## tetragonal Cr₂IrRh in P4/mmm
WC results
remark: doubtful: it includes the strain energy of another functional's geometry
alloy formation enthalpy from the P4/mmm parent compounds CrRh and CrIr: -4.971 meV atom⁻¹